r2SCAN+rVV10 run on Sr4InSnN2 [Amm2] finished: energy above the ground-state hull = 53 meV/atom, atomization energy per atom = 3.66 eV per atom, DOS at the Fermi level = 0.27 per eV per atom, bare Sommerfeld coefficient = 5.12 mJ/(mol K²), density ρ = 5.02 g/cc, ΔH_f (incl. SOC) = -0.729 eV per atom
r²SCAN run on Ba6Bi6O17 [Immm] finished: energy above the ground-state hull = 60 meV/atom, atomization energy per atom = 4.52 eV per atom, DOS at the Fermi level = 0.11 per eV per atom, bare Sommerfeld coefficient = 7.5 mJ/(mol K²), density ρ = 7.76 g/cc, ΔH_f (incl. SOC) = -1.869 eV per atom